Task: estimate the r²SCAN result for Y2Ir (space group Pbcm, no. 57).
Answer: unit cell volume 309.4 Å³ and number of atoms in the cell 12

Task: estimate the r²SCAN result for K2SeCl4I2 (space group I4/mmm, no. 139).
Answer: unit cell volume 577.7 Å³ and number of formula units Z 2

Q: What does HSE give for CsRbH2S2 (space group Pm)?
A: The unit cell volume is 178.5 Å³ and the number of formula units Z is 1.

Q: What does r²SCAN give for Ti3CuC (space group Cmcm, no. 63)?
A: The unit cell volume is 270.8 Å³, the number of atoms in the cell is 20 and the volume per atom is 13.54 Å³.

Q: What does PET-MAD-S 1.6 (machine-learned potential) give for Si3Ge (space group Fmm2)?
A: The unit cell volume (16 atoms) is 350.8 Å³ and the volume per atom is 21.92 Å³.

Task: estimate the GGA-PBEsol result for Sn5Se3Te2 (space group Immm, no. 71).
Answer: unit cell volume 564.4 Å³ and number of formula units Z 2

Q: What does GGA-PBEsol give for Hf2GeSiO8 (space group I-4)?
A: The unit cell volume (24 atoms) is 237.7 Å³.

Task: estimate the DFT-LDA result for GaAl2BSb4 (space group Pm).
Answer: unit cell volume (8 atoms) 203.5 Å³

Q: What does PW91 give for Si3Sn2Ge (space group Cm, no. 8)?
A: The unit cell volume (Z = 4) is 621.9 Å³.

Task: estimate the r²SCAN result for CaAlSi (space group I41md).
Answer: unit cell volume 264.1 Å³ and number of atoms in the cell 12

Task: estimate the GGA-PBEsol result for NiS (space group P42/mmc, no. 131).
Answer: unit cell volume 61.08 Å³ and number of formula units Z 2

Q: What does GGA-PBEsol give for Cs2Ti2TeSe3 (space group P1)?
A: The unit cell volume is 284.8 Å³ and the number of formula units Z is 1.

Q: What does r²SCAN give for ScRhAs (space group P-62m)?
A: The unit cell volume is 147.0 Å³, the number of formula units Z is 3 and the volume per atom is 16.33 Å³.

Q: What does r²SCAN+U give for CoAl2O4 (space group P3m1)?
A: The unit cell volume (Z = 6) is 399.4 Å³ and the volume per atom is 9.510 Å³.

Q: What does HSE06+D3 give for ErVO4 (space group I41/amd, no. 141)?
A: The unit cell volume is 304.1 Å³ and the number of formula units Z is 4.

Q: What does MACE-MPA-0 (machine-learned potential) give for Sr4BaZn (space group P4/mmm, no. 123)?
A: The unit cell volume is 280.4 Å³ and the number of formula units Z is 1.